r²SCAN+rVV10 gives triclinic C16H12Cl2HgN4O2 (P-1) a cell volume (37 atoms) of 395.9 Å³.
AM05 predicts that orthorhombic Y2AuGe (Amm2) has a cell volume of 183.7 Å³ and a number of atoms in the cell of 8.
SevenNet-0 (machine-learned potential) predicts that antifluorite Li2S (Fm-3m) has a cell volume of 187.3 Å³ and a number of atoms in the cell of 12.
HSE predicts that monoclinic ordered Sr1.5Ca0.5SnO4 (Pm) has a cell volume of 200.5 Å³, a number of atoms in the cell of 14 and a volume per atom of 14.32 Å³.
GGA-PBEsol predicts that monoclinic Li2CoRhO4 (P2/m) has a cell volume (Z = 1) of 68.96 Å³.
rVV10 predicts that rhombohedral In2AsTe4 (R-3m) has a cell volume (hexagonal axes, 21 atoms) of 663.2 Å³.
r²SCAN+U+rVV10 gives TlCuPuBr6 (C2/c) a cell volume of 1180 Å³ and a number of atoms in the cell of 36.
r²SCAN predicts that Ca7MnO8 (R-3m) has a cell volume (hexagonal axes, 48 atoms) of 641.3 Å³ and a volume per atom of 13.36 Å³.
r²SCAN0 gives monoclinic Ca2Zr3O8 (C2/m) a cell volume of 368.2 Å³ and a number of atoms in the cell of 26.
PW91 gives AlB2-type hafnium diboride (P6/mmm) a cell volume of 29.92 Å³ and a number of formula units Z of 1.
PET-OMat-S (machine-learned potential) gives MgHg2S3 (P3m1) a cell volume of 153.7 Å³ and a number of atoms in the cell of 6.
r²SCAN predicts that rhombohedral Zr6AlO (R-3) has a cell volume (hexagonal axes, Z = 3) of 475.9 Å³.